First-principles data

Formula & Space group & Case & Method & Remark & Result \\
\hline
AgCdZr2 & P4/mmm & - & DFT (PBEsol) & - & lowest optical phonon at the zone centre (negative if imaginary) 93.38 cm⁻¹ \\
Pd2Pt & Cmcm & on the lattice of PtNi2 & PET-OMat-S (machine-learned potential) & - & lowest optical phonon at the zone centre (negative if imaginary) 161.6 cm⁻¹ \\
HgSeTeZn & P3m1 & -3% biaxial strain in the (001) plane & PET-OMAD-S (machine-learned potential) & - & lowest optical phonon at the zone centre (negative if imaginary) 14.28 cm⁻¹ \\
ZrHfNbN3 & P3m1 & -2.25% biaxial strain in the (0001) plane, other dimensions held & DFT (PBEsol) & - & lowest optical phonon at the zone centre (negative if imaginary) 136.0 cm⁻¹ \\
BaNbO6ScSr & Cm & -0.5% biaxial strain in the (001) plane & DFT (PBEsol) & - & lowest optical phonon at the zone centre (negative if imaginary) 15.67 cm⁻¹; mean electronic relative permittivity 5.117; long-wavelength refractive index (mean over directions) 2.262 \\
WRu2Ni & P4/mmm & -2% uniaxial strain along [001] & DFT (r2SCAN) & - & lowest optical phonon at the zone centre (negative if imaginary) 118.5 cm⁻¹ \\
AlBeInSe4 & I-4 & - & BEEF-vdW & - & lowest optical phonon at the zone centre (negative if imaginary) 78.60 cm⁻¹ \\
BrFRb & I4/mmm & - & PET-MAD-S 1.6 (machine-learned potential) & - & lowest optical phonon at the zone centre (negative if imaginary) 43.92 cm⁻¹ \\
Cd5S4Se & Cm & - & Stillinger-Weber (force field) & - & lowest optical phonon at the zone centre (negative if imaginary) 88.26 cm⁻¹ \\
Hf2NPb & P63/mmc & - & SevenNet-0 (machine-learned potential) & - & lowest optical phonon at the zone centre (negative if imaginary) 28.37 cm⁻¹ \\
Sc2SeTe & P63/mmc & - & PET-OMat-S (machine-learned potential) & - & lowest optical phonon at the zone centre (negative if imaginary) 76.81 cm⁻¹ \\
WO3 & Pm-3m & +3.6% biaxial strain in the (111) plane, other dimensions held & DFT (PBEsol) & - & lowest optical phonon at the zone centre (negative if imaginary) -370.0 cm⁻¹ \\
AlCuNi2 & I4/mmm & - & MACE-MPA-0 (machine-learned potential) & - & lowest optical phonon at the zone centre (negative if imaginary) 170.3 cm⁻¹ \\
Ag2Al2La & I4/mmm & at 6 GPa & DFT (PBEsol) & - & lowest optical phonon at the zone centre (negative if imaginary) 68.11 cm⁻¹ \\
CdF6Pb & R-3 & - & hybrid DFT (HSE06) & doubtful: it relaxed to a cell whose proportions differ from the given one's by over 8% & lowest optical phonon at the zone centre (negative if imaginary) 69.84 cm⁻¹ \\
PbSe2Zn & Cm & on the lattice of CdZnSe2 & PET-OMAD-S (machine-learned potential) & - & lowest optical phonon at the zone centre (negative if imaginary) 39.59 cm⁻¹ \\
Ca2Rh3Cu2B4 & Fmmm & - & DFT (PBEsol) & - & lowest optical phonon at the zone centre (negative if imaginary) 47.09 cm⁻¹ \\
2H-WTe2 & P63/mmc & +1.6% biaxial strain in the (0001) plane & rVV10 & - & lowest optical phonon at the zone centre (negative if imaginary) 20.68 cm⁻¹ \\
Au2Ge2ScY & P3m1 & +0.8% biaxial strain in the (0001) plane & PET-OMat-S (machine-learned potential) & - & lowest optical phonon at the zone centre (negative if imaginary) 61.80 cm⁻¹ \\
GeSi6C & P3m1 & +1.5% biaxial strain in the (0001) plane, other dimensions held & DFT (PBEsol) & - & lowest optical phonon at the zone centre (negative if imaginary) 64.62 cm⁻¹ \\
S2Se3Zn5 & Imm2 & - & DFT (r2SCAN) & - & lowest optical phonon at the zone centre (negative if imaginary) 56.43 cm⁻¹; mean electronic relative permittivity 6.011; long-wavelength refractive index (mean over directions) 2.452 \\
CuAlSnS4 & I-4 & - & DFT (PBEsol) & - & lowest optical phonon at the zone centre (negative if imaginary) 90.22 cm⁻¹ \\
Cd2Pb2SSe3 & P3m1 & - & SevenNet-0 (machine-learned potential) & - & lowest optical phonon at the zone centre (negative if imaginary) 11.15 cm⁻¹ \\
TaZr & P4/nmm & - & DFT (PBEsol) & - & lowest optical phonon at the zone centre (negative if imaginary) 101.2 cm⁻¹; resistivity from phonons at 300 K (in the basal plane) 31.90 μΩ cm; resistivity from phonons at 300 K (along c) 52.98 μΩ cm; electron-phonon coupling constant λ 1.151; electrons' mean free path at 300 K 1.977 nm \\